{"formula": "Sc2ZrS5", "sg": "C2/m", "xc": "first-order quasi-harmonic phonons in HSE06 (with r2SCAN's k-mesh correction)", "mean linear thermal expansion at 300 K by HSE06 [10⁻⁶/K]": 9.8, "mean linear thermal expansion from 300 to 1000 K by HSE06 [10⁻⁶/K]": 10.5, "mean Grüneisen parameter at 300 K by HSE06": 0.77, "thermal pressure coefficient at 300 K by HSE06 [MPa/K]": 1.26, "Reuss bulk modulus at 300 K by HSE06 [GPa]": 42.3, "heat capacity at constant pressure at 300 K by HSE06 [J/(mol K)]": 180.8}
{"formula": "Ti3MoAl", "sg": "Cmcm", "xc": "r²SCAN", "energy above hull [meV/atom]": 24, "cohesive energy [eV/atom]": 4.92, "states at Fermi level [per eV per atom]": 0.96, "unenhanced Sommerfeld coefficient [mJ/(mol K²)]": 11.25, "density [g/cm³]": 5.48}
{"formula": "LaPdAl2", "sg": "Cmcm", "xc": "r²SCAN", "energy above hull [meV/atom]": 24, "cohesive energy [eV/atom]": 4.57, "states at Fermi level [per eV per atom]": 0.75, "unenhanced Sommerfeld coefficient [mJ/(mol K²)]": 7.12, "density [g/cm³]": 5.67}
{"formula": "Mg5In6", "sg": "C2/m", "xc": "r²SCAN", "energy above hull [meV/atom]": 55, "cohesive energy [eV/atom]": 2.16, "states at Fermi level [per eV per atom]": 0.40, "unenhanced Sommerfeld coefficient [mJ/(mol K²)]": 10.2, "density [g/cm³]": 5.13}
{"formula": "TaCo7", "sg": "Fm-3m", "xc": "PBEsol+DMFT", "electronic heat capacity coefficient γ [mJ/(mol K²)]": 68.920}
{"formula": "FrTi3F9", "sg": "C2/m", "xc": "r2SCAN+U", "energy above hull [meV/atom]": 0.0, "states at Fermi level [per eV per atom]": 0.23, "unenhanced Sommerfeld coefficient [mJ/(mol K²)]": 7.2, "density [g/cm³]": 4.35, "formation energy with spin-orbit coupling [eV/atom]": -3.538}
{"formula": "Sc2MnFeCGe2", "sg": "Cm", "xc": "PBEsol+DMFT", "electronic heat capacity coefficient γ [mJ/(mol K²)]": 23.009}
{"formula": "DyRu3B2", "sg": "P6/mmm", "xc": "r²SCAN", "energy above hull [meV/atom]": 0.0, "states at Fermi level [per eV per atom]": 0.59, "unenhanced Sommerfeld coefficient [mJ/(mol K²)]": 8.40, "density [g/cm³]": 10.36}